Computed values

## Ni<sub>7</sub>Sn<sub>2</sub>SiP<sub>2</sub> (No. 139)
r2SCAN results
E above hull: 93 meV atom⁻¹
cohesion energy: 4.56 eV per atom
electronic DOS g(E<sub>F</sub>): 0.30 per eV per atom
γ<sub>band</sub>: 8.4 mJ/(mol K²)
theoretical density: 7.19 g/cm3
SOC-corrected formation energy: -0.344 eV per atom

## a-Mo<sub>79</sub>Ge<sub>21</sub> (at.%)
r2SCAN results
remark: a learned potential made the glass; some cells are partly ordered
vibrational entropy at 300 K: 3.98 k_B per atom
ZPVE: 31.6 meV atom⁻¹

## B19 TiAu martensite
PBEsol+DMFT results
Sommerfeld coefficient γ: 15.602 mJ/(mol K²)

## L12 Mg<sub>3</sub>In (No. 221)
r2SCAN results
E above hull: 0.0 meV atom⁻¹
cohesion energy: 1.99 eV per atom
electronic DOS g(E<sub>F</sub>): 0.37 per eV per atom
γ<sub>band</sub>: 3.52 mJ/(mol K²)
theoretical density: 3.51 g/cm3